Calculated properties

- spinel Y2MgS4, Al atom occupying a Mg lattice site, optimal growth conditions for forming the defect: r2SCAN with HSE06 band edges (remark: further charges may be stable) formation energy for E_F in the middle of the band gap -0.61 eV
- Mo2SeS3 [P3m1, no. 156], N atom occupying a S lattice site, Wyckoff position 1b at (1/3, 2/3, 0.88), growth conditions that minimize the defect formation energy: r2SCAN+rVV10 with HSE06 band edges formation energy for E_F in the middle of the band gap 1.24 eV
- Ag2In2Te3S [C2], F on S's site, in the growth that favours it most: r2SCAN+rVV10 with HSE06 band edges formation energy for E_F in the middle of the band gap 1.25 eV
- BaAl4S7 [Pmn21, no. 31], antisite S on the Al sublattice, 4b site (0.25, 0.18, 0.42), under growth conditions most favorable to the defect: r2SCAN with HSE06 band edges (remark: further charges may be stable) formation energy for E_F in the middle of the band gap 1.41 eV
- 1T-zirconium disulfide, Nd atom occupying a Zr lattice site, optimal growth conditions for forming the defect: r2SCAN+rVV10 with HSE06 band edges (remark: further charges may be stable) formation energy for E_F in the middle of the band gap 1.79 eV
- BaCu2GeSe4 [P3121, no. 152], F atom occupying a Se lattice site, Wyckoff position 6c at (0.04, 0.53, 0.05), growth conditions giving the defect its lowest formation energy: r2SCAN+rVV10 with HSE06 band edges formation energy for E_F in the middle of the band gap 1.91 eV
- Al2Ge2O7 [C2/c], Ge on Al's site, in the growth that favours it most: r2SCAN with HSE06 band edges formation energy for E_F in the middle of the band gap 0.16 eV
- TlCuThSe3 [Cmcm, no. 63], Sm atom occupying a Th lattice site, optimal growth conditions for forming the defect: r2SCAN+rVV10 with HSE06 band edges formation energy for E_F in the middle of the band gap -0.31 eV
- Ag2GaAlO4 [P-3m1, no. 164], Si atom occupying an Al lattice site, μ_i fixed by the host's decomposition phases: r2SCAN with HSE06 band edges (remark: further charges may be stable) formation energy for E_F in the middle of the band gap 1.31 eV
- K3Na2SnP3 [Cmce, no. 64], antisite Sn on the Na sublattice, position 8d, fractional coordinates 0.24, 0, 0, growth limit with the lowest E_form for this defect: r2SCAN+rVV10 with HSE06 band edges formation energy for E_F in the middle of the band gap 1.08 eV
- Ba4SeS3 [Cmmm, no. 65], S vacancy, Wyckoff site 4e at 0.25, 0.25, 0, growth conditions giving the lowest defect formation energy: r2SCAN+rVV10 with HSE06 band edges (remark: further charges may be stable) formation energy for E_F in the middle of the band gap -1.31 eV
- orpiment (arsenic trisulfide) [P21/c, no. 14], antisite S on the As sublattice, Wyckoff site 4e at 0.1, 0.31, 0.23, growth conditions giving the lowest defect formation energy: r2SCAN+rVV10 with HSE06 band edges (remark: further charges may be stable) formation energy for E_F in the middle of the band gap 1.19 eV
- Cu2CdSiSe3S [Cm, no. 8], S vacancy, optimal growth conditions for forming the defect: r2SCAN with HSE06 band edges (remark: further charges may be stable) formation energy for E_F in the middle of the band gap 1.87 eV
- MgGa2SnAs4 [I-42m], Mg on Ga's site, in the growth that favours it most: r2SCAN+rVV10 with HSE06 band edges formation energy for E_F in the middle of the band gap 0.31 eV
- LaMg3Bi3 [R-3, no. 148], antisite Mg on the La sublattice, optimal growth conditions for forming the defect: r2SCAN+rVV10 with HSE06 band edges formation energy for E_F in the middle of the band gap 0.24 eV
- MgZnSe2 [Pmn21], Se vacancy, site 2a at 0 0.38 0.26, in the growth that favours it most: r2SCAN+rVV10 with HSE06 band edges (remark: further charges may be stable) formation energy for E_F in the middle of the band gap 2.31 eV
- BaZnTe2O7 [Ama2, no. 40], N atom occupying an O lattice site, 4b site (0.25, 0.48, 0.97), under growth conditions most favorable to the defect: r2SCAN with HSE06 band edges formation energy for E_F in the middle of the band gap 3.76 eV
- lithium calcium germanate [I-42m, no. 121], antisite Ge on the Li sublattice, optimal growth conditions for forming the defect: r2SCAN with HSE06 band edges formation energy for E_F in the middle of the band gap 2.33 eV
- C10H8Dy2N4O14S [C2/c, no. 15], Cl atom occupying an O lattice site, Wyckoff site 8f, x = 0.24, y = 0.4, z = 0.68, chemical potentials fixed by the decomposition phases: r2SCAN+rVV10 with HSE06 band edges (remark: further charges may be stable) formation energy for E_F in the middle of the band gap 1.56 eV
- Hf3ZrO8 [P-1], Al on Hf's site, site 2i at 0.22 0.21 0.98, in the growth that favours it most: r2SCAN with HSE06 band edges formation energy for E_F in the middle of the band gap 1.17 eV
- RuAsSe [P21, no. 4], I atom occupying a Se lattice site, Wyckoff position 2a at (0.35, 0.88, 0.88), chemical potentials most favourable to the defect: r2SCAN with HSE06 band edges (remark: further charges may be stable) formation energy for E_F in the middle of the band gap 1.85 eV
- Ta2FePtSn2 [I-42d], Sn vacancy, in the growth that favours it most: r2SCAN with HSE06 band edges formation energy for E_F in the middle of the band gap 4.86 eV
- BaBiBS4 [C2/m, no. 12], antisite Ba on the Bi sublattice, optimal growth conditions for forming the defect: r2SCAN with HSE06 band edges formation energy for E_F in the middle of the band gap 0.22 eV
- yttrium fluoride [P63/m, no. 176], La atom occupying an Y lattice site, optimal growth conditions for forming the defect: r2SCAN with HSE06 band edges formation energy for E_F in the middle of the band gap 0.45 eV
- Sr4Se3S [R-3m, no. 166], antisite Se on the S sublattice, optimal growth conditions for forming the defect: r2SCAN+rVV10 with HSE06 band edges formation energy for E_F in the middle of the band gap -0.03 eV
- TlAgTe [Pnma, no. 62], antisite Te on the Tl sublattice, optimal growth conditions for forming the defect: r2SCAN+rVV10 with HSE06 band edges formation energy for E_F in the middle of the band gap 0.67 eV
- boron [Pnnm, no. 58], interstitial Cu, optimal growth conditions for forming the defect: r2SCAN with HSE06 band edges formation energy for E_F in the middle of the band gap 2.97 eV
- IrPTe [Pbca, no. 61], interstitial H, optimal growth conditions for forming the defect: r2SCAN with HSE06 band edges formation energy for E_F in the middle of the band gap 1.78 eV
- tin disulfide [R-3m, no. 166], N atom occupying a S lattice site, Wyckoff position 6c at (0, 0, 0.14), growth conditions giving the defect its lowest formation energy: r2SCAN+rVV10 with HSE06 band edges formation energy for E_F in the middle of the band gap 3.20 eV
- TlDySe2 [R-3m, no. 166], interstitial H, optimal growth conditions for forming the defect: r2SCAN+rVV10 with HSE06 band edges formation energy for E_F in the middle of the band gap 1.40 eV
- Y3ONS2 [C2/m, no. 12], Eu atom occupying an Y lattice site, 4i site at (0.2, 0, 0.67), under the growth conditions most favorable for the defect: r2SCAN with HSE06 band edges formation energy for E_F in the middle of the band gap 1.23 eV
- Zn3SeS2 [Cc], Se on S's site, site 4a at 0.39 0.25 0.63, in the growth that favours it most: r2SCAN with HSE06 band edges formation energy for E_F in the middle of the band gap -0.01 eV